r2SCAN run on SiO2 (space group Ibam, No. 72), Cu_Si (site 1 of 2), 1 in 12 finished: total spin magnetic moment of the cell = 3 μB, largest on-site spin moment = 1.141 μB
PET-OMat-S (machine-learned potential) run on BaZnAg3 (space group I4mm, No. 107) finished: elastic stiffness constant C44 = 13.31 GPa, VRH Poisson's ratio = 0.382, polycrystalline P-wave velocity = 3.007 km s⁻¹, S-wave velocity of the polycrystalline material = 1.312 km s⁻¹, Debye temperature from elastic constants = 151.1 K
r²SCAN+rVV10 and r²SCAN run on BaCa2Se3 (space group P-3m1) finished: effective longitudinal optical phonon frequency = 28 meV
r²SCAN+rVV10 run on LiSb2F7 (space group Pnma, No. 62) finished: me* = 0.73 m₀